Within DFT-r2SCAN, monoclinic Al$_3$B$_4$NdO$_{12}$ (C2/c, No. 15) is found to have a Nd a-axis RMS displacement at 298 K of 0.069 Å, a b-axis RMS displacement of Nd at 298 K of 0.069 Å, a square root of the c-axis mean-square displacement (MSD) of Nd at 298 K of 0.073 Å, an Al a-axis RMS displacement at 298 K of 0.060 Å, a b-axis RMS displacement of Al at 298 K of 0.058 Å and a square root of the c-axis mean-square displacement (MSD) of Al at 298 K of 0.061 Å.
Within DFT-r2SCAN, Ge$_2$K$_2$O$_7$Zr (C2/c, No. 15) is found to have a ratio of bulk to shear moduli (K/G) of 1.58, a longitudinal sound velocity v$_L$ of 5.49 km/s, a shear wave velocity of 3.21 km/s, a Debye sound velocity v$_D$ of 3.56 km/s, a Debye temperature (Θ$_D$) of 435 K and a minimal lattice thermal conductivity (k$_{min}$) of 1.1 W/(m·K).